Calculated properties

Task: estimate the GGA-PBEsol result for triclinic AlTa2HfC4 [P-1, #2].
Answer: unit cell volume 88.10 Å³ and number of formula units Z 1

Q: What does r²SCAN+rVV10 give for rhombohedral thallium bismuth diselenide [R3m, #160]?
A: The unit cell volume (hexagonal axes, 12 atoms) is 356.8 Å³ and the volume per atom is 29.73 Å³.

Task: estimate the SevenNet-0 (machine-learned potential) result for tetragonal strontium aluminum niobate [P4/mmm, #123].
Answer: unit cell volume 124.9 Å³ and number of formula units Z 1

Q: What does HSE06 hybrid DFT give for trigonal Mn3BaS4 [P3_121, #152]?
A: The unit-cell volume (Z = 3) is 595.0 Å³.

Q: What does r²SCAN+rVV10 give for rhombohedral LaGe30MoTe32 [R3m, #160]?
A: The unit cell volume (hexagonal axes) is 5253 Å³ and the number of atoms in the cell is 192.

Q: What does GGA-PBEsol give for rhombohedral Nb3TiC3 [R3m, #160]?
A: The cell volume V (hexagonal axes, 21 atoms) is 252.1 Å³ and the volume per atom is 12.01 Å³.

Task: estimate the r2SCAN meta-GGA result for tetragonal SnCu5Si [P4/mmm, #123].
Answer: unit-cell volume (7 atoms) 97.28 Å³ and volume per atom 13.90 Å³

Task: estimate the r2SCAN meta-GGA result for Pt2GeBi3 [P21].
Answer: unit cell volume (12 atoms) 286.8 Å³ and volume per atom 23.90 Å³

Task: estimate the r2SCAN meta-GGA result for monoclinic Zr4N5 [P2_1/m, #11].
Answer: unit cell volume 453.2 Å³ and number of formula units Z 4

Task: estimate the HSE06 hybrid DFT result for MoSn2 [Fddd].
Answer: volume of the unit cell 984.7 Å³ and number of atoms in the cell 48

Q: What does PET-MAD (a learned potential that was trained on r²SCAN), at its own relaxed structure and not DFT's give for 3C-gallium monophosphide?
A: The conventional cell volume (Z = 4) is 161.8 Å³ and the volume per atom is 20.22 Å³.

Task: estimate the GGA-PBE result for orthorhombic Ge5Si [Imm2, #44].
Answer: unit cell volume 279.6 Å³ and number of atoms in the cell 12